We ran r2SCAN+D3(BJ) on LuTaS4 [P2/m] and found that its mean distance from the Lu site to its 6 nearest neighbours is 2.630 Å.